{"formula": "Ca₃Cu₃(AsO₄)₄", "sg": "C2", "xc": "r2SCAN", "me*[010] [m₀]": 4.4, "electron effective mass at 16° from the normal to the bc plane [m₀]": 11}
{"formula": "C7H7N13O7", "sg": "P-1", "xc": "r2SCAN+rVV10", "electron m* at 21° relative to [011] [m₀]": 9.3, "electron m* at 15° relative to [01−1] [m₀]": 37, "electron effective mass at 3° from the normal to the bc plane [m₀]": 45}
{"formula": "LaP₅", "sg": "P2₁/m", "xc": "r2SCAN", "single-crystal elastic constant C46 [GPa]": -11.3}
{"formula": "2H-MoSeS", "case": "sulfur on the molybdenum site (SMo), in the growth that favours it most", "xc": "r2SCAN+rVV10 with HSE06 band edges", "remark": "further charges may be stable", "formation energy (EF = Eg/2) [eV]": 3.85}
{"formula": "Ca₃GdNP₂", "sg": "Immm", "xc": "PBEsol+SOC", "maximum site-projected spin moment [μ_B]": 6.714, "largest orbital moment magnitude on any atom [μ_B]": 0.032}
{"formula": "Fe3Al13", "sg": "R3c", "xc": "r2SCAN", "Fe 3d projected DOS at the Fermi level (states/eV per Fe atom)": 0.87, "Al 3p projected DOS at the Fermi level (states/eV per Al atom)": 0.21}
{"formula": "Ag₃Ni₄ScO₁₂", "sg": "Im-3", "xc": "r2SCAN+DMFT at 600 K", "relative DMFT spectral weight of the magnetic ions at the poorer gap edge (taken as 0 for no gap or a gap set by a wide band) [%]": 0.00}
{"formula": "K₄CuAgSbBi", "sg": "Cm", "case": "+0.5% uniaxial strain along [001]", "xc": "EV93", "theoretical direct band gap [eV]": 1.484}
{"formula": "TlSr2YCl8", "sg": "P2/m", "xc": "HSE06", "theoretical band-gap energy [eV]": 5.10}
{"formula": "BaAgAuSe2", "sg": "Cmme", "xc": "r2SCAN + spin-orbit coupling", "spin-splitting energy ΔE (VB) [meV]": 0.00, "VB spin-splitting coefficient α [eV Å]": 0.00, "conduction-electron spin splitting [meV]": 0.00, "conduction-band spin-splitting coefficient α [eV Å]": 0.00}
{"formula": "NaTaOCl4", "sg": "C2", "case": "-1.6% biaxial strain in the (100) plane", "xc": "r2SCAN+D3(BJ)", "cell volume per atom [Å³ per atom]": 21.9}
{"formula": "CsPu(AsO₄)₂", "sg": "P-3", "xc": "r2SCAN", "E_hull [meV/atom]": 16, "cohesive energy (E_coh) [eV per atom]": 4.65, "crystal density [g/cc]": 4.82, "energy of formation including the spin-orbit interaction [eV per atom]": -1.984}
{"formula": "NaPd₂", "sg": "Fd-3m", "xc": "PBEsol", "softest optical mode frequency at q = 0 (negative if unstable) [cm⁻¹]": 88.12, "EPC constant λ": 0.182, "electronic mean free path at T = 300 K [nm]": 14.41}
{"formula": "4H-SiC with a Hf₀.₈La₀.₂O₁.₃₈N₀.₃₅ overlayer", "xc": "dielectric-dependent PBE0", "remark": "a learned potential made the glass", "theoretical band gap of the dielectric [eV]": 4.651}
{"formula": "YbNi₄Zn", "sg": "F-43m", "xc": "PBEsol", "crystal density [g/cc]": 10.12, "mean NN distance [angstrom]": 2.520}
{"formula": "Zr₂Sb₂S₇", "sg": "Imm2", "xc": "r2SCAN+rVV10 shifted to the HSE06 gap", "refractive index na at 589 nm": 3.33, "nb(589 nm)": 3.94, "refractive index at 589 nm for light polarized along c": 3.01}
{"formula": "Mn3Fe2Si3", "sg": "P63/mcm", "xc": "r2SCAN", "highest magnetic moment on any atom [μ_B]": 3.20, "magnetic polarization J [T]": 1.54, "magnitude of the spin polarisation P at the Fermi energy [%]": 21, "magnetic energy difference ΔE = E_other − EFM (lowest-energy other order) [meV per magnetic atom]": 18}
{"formula": "Heusler Ni₂VSn", "xc": "PBEsol", "formation energy per atom [eV per atom]": -0.14}
{"formula": "CaP", "sg": "P-62m", "case": "(10-10) surface, ending in Ca over 2 P, Ca and Ca2P2, from the bulk band edges", "xc": "r2SCAN", "valence band maximum below the vacuum level [eV]": 3.16}
{"formula": "AsS₂", "sg": "C2/m", "xc": "MS0", "theoretical band-gap energy [eV]": 1.14}
{"formula": "MoRu₂Co", "sg": "P4/mmm", "xc": "TM", "electronic density of states near the Fermi level (within about 0.2 eV) [states/eV per atom]": 0.881, "average electron speed at the Fermi level [10⁵ m/s]": 4.023}
{"formula": "Sc₂InSn", "sg": "P4/mmm", "xc": "r2SCAN", "largest on-site spin moment (sphere-integrated) [μ_B]": 0.49}
{"formula": "MgV₂Ga₄", "sg": "I4/mmm", "xc": "r2SCAN", "ρ(300 K) [μΩ cm]": 27.3}
{"formula": "Ca2Ag5", "sg": "Ibam", "case": "(130) surface", "xc": "r2SCAN", "workfunction [eV]": 3.40}